DFT results

* hexagonal Sc6CuTeSe [P-6, #174]: DFT (r2SCAN) density of states within about 0.4 eV of the Fermi level 1.004 states/eV per atom
* tetragonal Ni9IrGa2 [P4/mmm, #123]: r2SCAN with spin–orbit coupling spin magnetisation 0.45 T
* Sr2AgAs [Fm-3m]: MACE-MPA-0 (machine-learned potential) (remark: without LO-TO splitting) highest zone-center phonon 114 cm-1
* monoclinic C2H8BrN [C2/c, #15]: r2SCAN+rVV10 energy above hull 85 meV/atom, cohesive energy 3.69 eV/atom, density 1.73 g/cm³